First-principles data

Compound & Symmetry & Functional & Remark & Harmonic mean of the directional hole effective masses [m₀] \\
\hline
K$_3$MgZn$_2$Sb$_3$O$_{12}$ & C2 & r²SCAN & doubtful & 3.999 \\
Li$_3$BiS$_4$ & I$\bar{4}$2m & PBEsol+D3 & - & 0.614 \\